MnCo3Zn [Cmcm, No. 63] by r2SCAN meta-GGA → energy above hull 68 meV/atom, cohesive energy 3.82 eV/atom, states at Fermi level 0.64 per eV per atom, unenhanced Sommerfeld coefficient 7.60 mJ/(mol K²), density 8.45 g/cm³
Mg17AgZn11 [Cm, No. 8] by r2SCAN meta-GGA → energy above hull 34 meV/atom, cohesive energy 1.74 eV/atom, states at Fermi level 0.31 per eV per atom, unenhanced Sommerfeld coefficient 21.5 mJ/(mol K²), density 3.89 g/cm³
YMnGa6 [P4/mmm, No. 123] by r2SCAN meta-GGA → energy above hull 57 meV/atom, cohesive energy 3.37 eV/atom, states at Fermi level 0.21 per eV per atom, unenhanced Sommerfeld coefficient 4.00 mJ/(mol K²), density 6.46 g/cm³
GaAl2N3 [Immm] by DFT (PBEsol) → lowest optical phonon at the zone centre (negative if imaginary) 192.2 cm⁻¹, mean linear thermal expansion coefficient at 300 K 8.152 10⁻⁶/K, mean Grüneisen parameter at 300 K 1.845, heat capacity at constant pressure at 300 K 106.74 J/(mol K), entropy at 298.15 K 80.76 J/(mol K)